Simulation summary

Within PBEsol, CaLiBN2 [I-4m2] is found to have a cell volume V (Z = 2) of 159.2 Å³.

Within HISS, Ag4Ge2S2Te3Se [P1] is found to have a cell volume V of 324.3 Å³ and a number of atoms in the cell of 12.

Within SevenNet-0 (machine-learned potential), GaNi2Fe2 [R-3m] is found to have a cell volume V (hexagonal axes, 15 atoms) of 175.6 Å³ and a volume per atom of 11.70 Å³.

ordered Sn0.5Ge0.5O2 [Cmmm] was studied in PBEsol, where its cell volume V equals 129.5 Å³ and its number of atoms in the cell equals 12.

Within LDA, AlGaCuPt [F-43m] is found to have a cell volume V (Z = 4) of 214.2 Å³ and a volume per atom of 13.39 Å³.

Within HSE06, GGG (Ga5Gd3O12) is found to have a cell volume V of 1898 Å³, a number of atoms in the cell of 160 and a volume per atom of 11.86 Å³.

Within rev-vdW-DF2, SnBeCTe [R3m] is found to have a cell volume V (hexagonal axes) of 217.5 Å³, a number of formula units Z of 3 and a volume per atom of 18.12 Å³.

LiCuSiS3 [Cc] was studied in r2SCAN+rVV10, where its cell volume V equals 433.4 Å³ and its number of atoms in the cell equals 24.

GeCl4 [P-43m] was studied in rev-vdW-DF2, where its cell volume V (Z = 1) equals 148.7 Å³.

Al4PtSi [P4/mmm] was studied in r2SCAN, where its cell volume V equals 104.3 Å³ and its number of formula units Z equals 1.

VTi3C2N2 [Cmmm] was studied in AM05, where its cell volume V (16 atoms) equals 148.7 Å³.

HgZnPt2Si4 [P-3m1] was studied in LDA, where its cell volume V equals 137.2 Å³, its number of formula units Z equals 1 and its volume per atom equals 17.15 Å³.

AlIn2Sb2As [I-4m2] was studied in PBEsol, where its cell volume V equals 367.7 Å³ and its number of formula units Z equals 2.

Within r2SCAN+rVV10, CdTlSbTe3 [Cc] is found to have a cell volume V of 782.9 Å³ and a number of formula units Z of 4.

tetragonal OsCoSr2O6 was studied in BEEF-vdW, where its cell volume V (20 atoms) equals 252.4 Å³.

Within PBEsol, Hg2ZnSeTe2 [Cm] is found to have a cell volume V (12 atoms) of 363.5 Å³ and a volume per atom of 30.29 Å³.

MnLiO2 [P2/c] was studied in HSE06, where its cell volume V equals 73.29 Å³ and its number of formula units Z equals 2.

Within LDA, Li4ZnN2 [R-3m] is found to have a cell volume V (hexagonal axes) of 205.0 Å³, a number of atoms in the cell of 21 and a volume per atom of 9.761 Å³.

W3Ta2Mo [Cmm2] was studied in PBEsol, where its cell volume V equals 194.4 Å³ and its number of formula units Z equals 2.

HgCdZn2Te2Se2 [C2] was studied in HSE06, where its cell volume V equals 462.7 Å³, its number of formula units Z equals 2 and its volume per atom equals 28.92 Å³.

Mo2Ti3Si2C7 [R3m] was studied in SevenNet-0 (machine-learned potential), where its cell volume V (hexagonal axes) equals 515.4 Å³ and its number of atoms in the cell equals 42.

Within r2SCAN, ZrSiP2 [Pm] is found to have a cell volume V (Z = 1) of 67.92 Å³.

Within PET-OMAD-S (machine-learned potential), LiCuAg2Cl4 [I-42m] is found to have a cell volume V of 354.0 Å³, a number of formula units Z of 2 and a volume per atom of 22.13 Å³.

Within r2SCAN, ZrNbCN [R3m] is found to have a cell volume V (hexagonal axes, 12 atoms) of 140.8 Å³ and a volume per atom of 11.74 Å³.